Task: estimate the r2SCAN result for Ba2Ga2SiO7 (P2_1, No. 4).
Answer: centre wavenumber of the strongest Raman band 485 cm^-1, Raman peak area percent (strongest line) 12, scattering efficiency of the strongest Raman-active phonon 19 ×10⁻⁹ per cm per sr, total Raman efficiency S_tot 160 ×10⁻⁹ per cm per sr and average electronic contribution to the dielectric constant 3.09

Q: What does r2SCAN give for La3NpO8 (Cmcm)?
A: The zz component of the Np electric-field-gradient tensor in its principal axis system is -10.5 ×10²¹ V/m² and the quadrupole asymmetry parameter for neptunium is 0.30.

Q: What does r2SCAN+rVV10 give for LiThBr5 (C2/c, No. 15)?
A: The hole effective mass at 12° from the c axis is 5.4 mₑ, the valence-band hole effective mass at an angle of 12° to the reciprocal axis a* is 5.7 mₑ and the m_h* (∥ b) is 8.1 mₑ.

Q: What does HSE06 give for Be2TeSe (I-42d)?
A: The aa component of the lattice thermal conductivity tensor at 300 K (phonon Boltzmann equation, DFT-HSE06) is 46.13 W m⁻¹ K⁻¹, the BTE-calculated LTC along the b axis at 300 K using HSE06 is 46.13 W m⁻¹ K⁻¹, the BTE-predicted c-direction phonon thermal conductivity κ_ph at 300 K in HSE06 is 46.78 W m⁻¹ K⁻¹, the phonon MFP at 50% of cumulative κ_L at 300 K from the HSE06 Boltzmann transport equation is 178.4 nm, the isotopically pure mean κ_L at 300 K (HSE06, BTE) is 75.84 W m⁻¹ K⁻¹ and the relative contribution of four-phonon processes to the scattering of heat-carrying modes at 300 K, from the Boltzmann transport equation with HSE06 is 6.0 %.